Simulation summary

HSE06+D3 gives 2H β-GaSe a cell volume of 189.5 Å³ and a number of formula units Z of 4.

r2SCAN+rVV10 gives Tl2AlTeI3 (P21/c) a cell volume of 1100 Å³, a number of formula units Z of 4 and a volume per atom of 39.30 Å³.

PET-MAD-S 1.6 (machine-learned potential) gives Cu2MgSeSiTe3 (No. 8) a cell volume (Z = 2) of 419.5 Å³ and a volume per atom of 26.22 Å³.

r²SCAN gives MoNb (No. 65) a cell volume (Z = 2) of 66.66 Å³.